DFT results

With r²SCAN+rVV10, we obtain for BaK2S4Sn2 in C2/m an E_hull of 81 meV atom⁻¹, a cohesive energy (E_coh) of 3.82 eV atom⁻¹, a density of 3.64 g/cm3 and a formation energy with SOC of -1.227 eV atom⁻¹.
With DFT-r2SCAN, we obtain for BBrO3Pb2 in P321 an E_hull of 0.0 meV atom⁻¹, a cohesive energy (E_coh) of 4.88 eV atom⁻¹, a density of 6.27 g/cm3 and a formation energy with SOC of -1.701 eV atom⁻¹.
With r²SCAN+U, we obtain for Br8CeInK2 in P2/m an E_hull of 72 meV atom⁻¹ and a density of 3.62 g/cm3.
Calculations on H5IrNa2 in Pnma with DFT-r2SCAN yield an E_hull of 15 meV atom⁻¹, a cohesive energy (E_coh) of 3.02 eV atom⁻¹, a density of 4.97 g/cm3 and a formation energy with SOC of -0.394 eV atom⁻¹.
With r²SCAN+rVV10, we obtain for Rb2SeS3 in C2/c an E_hull of 54 meV atom⁻¹, a cohesive energy (E_coh) of 3.05 eV atom⁻¹ and a density of 3.41 g/cm3.
With r²SCAN+rVV10, we obtain for C10H10BrClN2OS in P-1 an E_hull of 272 meV atom⁻¹, a cohesive energy (E_coh) of 4.72 eV atom⁻¹ and a density of 1.84 g/cm3.
Calculations on CsI5LiY in C2/c with r²SCAN+rVV10 yield an E_hull of 45 meV atom⁻¹, a cohesive energy (E_coh) of 3.33 eV atom⁻¹, a density of 4.09 g/cm3 and a formation energy with SOC of -1.560 eV atom⁻¹.
With r²SCAN+rVV10, we obtain for C16H13N3S in P-1 an E_hull of 222 meV atom⁻¹, a cohesive energy (E_coh) of 5.15 eV atom⁻¹ and a density of 1.43 g/cm3.
With DFT-r2SCAN, we obtain for Be2CuNa2O4 in C2/m an E_hull of 33 meV atom⁻¹, a cohesive energy (E_coh) of 4.76 eV atom⁻¹ and a density of 3.28 g/cm3.
With r²SCAN+U, we obtain for Cl2F6Rb3W in P-3m1 an E_hull of 26 meV atom⁻¹ and a density of 3.89 g/cm3.
With r²SCAN+U, we obtain for Br6NpRbV in P-31c an E_hull of 42 meV atom⁻¹ and a density of 4.14 g/cm3.
With r²SCAN+U, we obtain for CK3NiO7P in Pmmn an E_hull of 0.0 meV atom⁻¹ and a density of 3.11 g/cm3.